AuZnZr2 (#47) was studied in GGA-PBEsol, where its lowest ω_opt(Γ) (< 0 if imaginary) equals 100.0 cm^-1.

AgF (P63/mmc) was studied in HSE06+SOC, where its intrinsic Saa(900 K) equals -713 μV/K and its Seebeck coefficient Sc of the undoped material at 900 K equals -390 μV/K.